DFT results

| Crystal | Symmetry | Functional | Result |
|---|---|---|---|
| Hf5Ru4Zn | P4/mmm | DFT-r2SCAN | absorption of a small sphere in water (400 to 700 nm) 12 μm²/μm³; absorption of a small sphere in water (700 to 1350 nm) 4.0 μm²/μm³ |
| Ta₂WVC₄ | Amm2 | r²SCAN+SOC | calculated band gap 0.00 eV |
| ThPt₂Si₂ | P4/nmm | DFT-r2SCAN | colour CIELAB (L*) 74; colour CIELAB (a*) 0.00; colour CIELAB (b*) 3; colour CIELAB (C*) 3 |
| CaLaPdZn | Amm2 | DFT-r2SCAN | field gradient Vzz (Ca) 0.71 ×10²¹ V/m²; field gradient's asymmetry (Ca) 0.14; quadrupole coupling size (Ca) 0.705 MHz; highest NQR line (Ca) 0.151 MHz; field gradient Vzz (La) -3.04 ×10²¹ V/m²; field gradient's asymmetry (La) 0.80 |